First-principles data

compound	space group	theory	remark	result
cubic Cd15SnSe16	Im-3m	B3LYP	-	conventional cell volume (64 atoms) 1569 Å³
trigonal NaAgMoF6	P-31c	r²SCAN+U	-	unit cell volume 265.5 Å³; number of formula units Z 2
tetragonal TaRuRhAl	I-4m2	r²SCAN	-	cell volume (8 atoms) 117.5 Å³; volume per atom 14.68 Å³
orthorhombic Te	Pmma	PBE+D3(BJ)	doubtful	cell volume (4 atoms) 125.9 Å³
orthorhombic Ta2Pt3	Fmmm	r²SCAN+SOC	-	cell volume 319.3 Å³; number of atoms in the cell 20; volume per atom 15.96 Å³
tetragonal BaPb3Al2Ta2O12	I4mm	r²SCAN	-	volume of the conventional unit cell 495.4 Å³; number of atoms in the cell 40; volume per atom 12.38 Å³
LaAgSb2	P4/nmm	r²SCAN	-	cell volume 214.6 Å³; number of atoms in the cell 8
triclinic GaAl3O6	P-1	HSE	-	conventional cell volume 191.8 Å³; number of formula units Z 2
Nb2CP MAX phase	-	r²SCAN	-	unit cell volume 109.1 Å³; number of atoms in the cell 8
orthorhombic RbCrF5	Pmc2_1	r²SCAN+U	-	cell volume V (28 atoms) 430.1 Å³; volume per atom 15.36 Å³
hexagonal Zr5CuPb3	P6_3/mcm	MACE-MPA-0 (machine-learned potential)	-	cell volume V (Z = 2) 401.4 Å³
monoclinic AuCuO	P2_1/m	GGA-PBEsol	-	conventional cell volume (Z = 4) 176.5 Å³
rhombohedral TiMoCo3Al3	R-3m	MACE-MPA-0 (machine-learned potential)	-	unit cell volume (hexagonal axes, Z = 3) 316.5 Å³
Ti3HfSSe7	Cm	rVV10	-	unit cell volume 551.2 Å³; number of formula units Z 2
trigonal LaSnSbO6	P312	r²SCAN	-	unit-cell volume 128.7 Å³; number of atoms in the cell 9
MgZnO2	R-3m	vdW-DF-cx	-	unit cell volume (hexagonal axes) 116.8 Å³; number of formula units Z 3